First-principles data

With r2SCAN+rVV10 with HSE06 band edges, we obtain for a film of WSi2(101) on Sr3P2O8(01-15), lattice match 2 (remark: this method failed a lab check: a barrier's change between two metals on one substrate) an n-type barrier height of 3.03 eV and a p-type barrier height of 4.50 eV.
With r2SCAN+rVV10, we obtain for TiTe2 (R-3m) a CIE 1976 lightness of 62, an a* coordinate in CIELAB color space of -3, a b* coordinate in CIELAB colour space of -4 and a chroma in the CIE L*a*b* colour space of 5.
With r²SCAN, we obtain for Ca2LaSn (P4/mmm) a ΔH_f of -0.5 eV per atom.
Calculations on PbLiSeF (P4/nmm) with LDA yield a Debye temperature derived from elastic moduli of 250.6 K.
With r2SCAN+rVV10, we obtain for a PdTe(10-10)/WSe2(0001) junction a smallest cross-interface atomic separation of 3.58 Å and an interface dipole Δ of 0.16 eV.
With r2SCAN+rVV10 with HSE06 band edges, we obtain for the BaCO3(101)/triclinic HfZrO4(001) [baddeleyite (001)] heterojunction a valence band offset (BaCO3 relative to HfZrO4) of -0.652 eV and a conduction band offset (BaCO3 relative to HfZrO4) of 0.245 eV.
With r²SCAN, we obtain for Nb6CoSn2 (P-62m) a density of electronic states at ε_F of 0.48 per eV per atom.
With r²SCAN, we obtain for TaV3CN (Cm) (remark: doubtful: the cells may differ in a second way, such as a distortion that only some of them made, so their differences needn't come from the stated change) a room-temperature resistivity of 25 μΩ cm.
Calculations on TcC3O3Cl (I-43m) with r2SCAN+rVV10 yield an electric field gradient V_zz at Tc of -0.77 ×10²¹ V/m², a η_Q(Tc) of 0.00, a magnitude of C_Q(Tc) of 2.41 MHz, a highest Tc NQR frequency of 0.402 MHz, an electric field gradient V_zz at C of -6.21 ×10²¹ V/m² and a η_Q(C) of 0.02.
With r²SCAN, we obtain for TiNbMoAl (P4mm) a cell length a of 3.267 Å, a lattice parameter c of 6.145 Å, a density of 6.675 g/cm³, a nearest-neighbor distance averaged over all atoms of 2.748 Å and an average distance from Nb to its 14 nearest neighbors of 2.966 Å. In the lab, TiNbMoAl (bcc, Im-3m) shows a density of 6.5 g/cm³.
Calculations on YAgSnS3 (Pnma) with r²SCAN yield a mean Bader atomic volume of silver of 21.3 Å³, a mean Bader atomic volume of yttrium of 15.0 Å³, a mean Bader atomic volume of tin of 25.0 Å³ and a mean Bader atomic volume of sulfur of 27.8 Å³.
With r2SCAN with HSE06 band edges, we obtain for substitutional N on the O site (NO) in Hf3GeO8 (P-43m) (site multiplicity 4, Wyckoff letter e, coordinates 0.2 0.2 0.2) (remark: further charges may be stable) a (+3/+2) level relative to the valence band maximum of 0.87 eV, a (+3/+2) level's depth below the conduction band minimum of 5.24 eV, a (+2/+1) level relative to the valence band maximum of 1.50 eV, a (+2/+1) level's depth below the conduction band minimum of 4.61 eV, a (+1/-1) level relative to the valence band maximum of 1.68 eV and a (+1/-1) level's depth below the conduction band minimum of 4.42 eV.
Calculations on Ti2Ni3Ir3 (Pmmm) with r²SCAN yield a shear modulus of 136 GPa, a modulus of elasticity of 347 GPa, a Poisson's ratio σ of 0.27, a density of 13.6 g/cm³, a K of 256 GPa and a universal anisotropy factor A_U of 0.49.
With r2SCAN + SOC, we obtain for CrMn5Co2 (I4/mmm) a magneto-crystalline anisotropy energy density K_MCA of 0.74 MJ/m³, an E_MAE of 0.059 meV per magnetic atom, an anisotropy field of 1.8 T, a magnetic hardness parameter of 0.92, an upper bound on (BH)_max of 219 kJ/m³ and a spin magnetization of 1.05 T.
With SevenNet-l3i5 (machine-learned potential), we obtain for HfTaCSi (R3m) a cell volume per atom of 15 Å³/atom.
Calculations on ordered CaGa0.5Al1.5 (R-3m) with r²SCAN yield a magnitude of C_Q(Ga) of 11.0 MHz, a highest Ga NQR frequency of 5.48 MHz, an electric field gradient V_zz at Al of 1.17 ×10²¹ V/m², a η_Q(Al) of 0.43, a magnitude of C_Q(Al) of 4.15 MHz and a highest Al NQR frequency of 1.20 MHz.
Calculations on CaLaZn2Ga2 (P-3m1) with r²SCAN yield an elastic constant C11 of 141 GPa, an elastic constant C12 of 24.5 GPa, an elastic constant C13 of 32.8 GPa, an elastic constant C33 of 65.0 GPa, an elastic constant C44 of 45.8 GPa and an elastic constant C14 of -2.1 GPa.
With r²SCAN, we obtain for NaSr3RhO6 (R-3c) (remark: may be too low, without LO-TO splitting) a maximum phonon wavenumber of 621 1/cm.
Calculations on Ba2ZnSeO6 (Fm-3m) with vdW-DF3-opt2 yield a bulk modulus K of 125 GPa.
With r²SCAN, we obtain for the Y2NiCu (011) surface (Amm2) (top layer Y, then Ni) a WF of 2.6 eV.
Calculations on C16H16O3 (P-1) with r2SCAN+rVV10 yield a ΔH_f of 0.0 eV per atom.
Calculations on Bi3TeCl7 (P3m1) with r2SCAN+rVV10 yield a calculated band gap of 2.6 eV.
Calculations on ThH2Po (Pmmn) with r2SCAN shifted to the HSE06 gap + SOC yield a static refractive index n(0) of 3.81, an optical dielectric constant of 14.5, an optical constant n at 589 nm of 4.73, an optical birefringence (λ → ∞) of 0.468, a birefringence value (Δn) at λ = 589 nm of 0.632 and an energy at which direct absorption first reaches 1 per micrometre of 0.73 eV.
Calculations on ScCu2Zn4 (I4/mmm) with r²SCAN yield a ΔH_f of -0.2 eV per atom.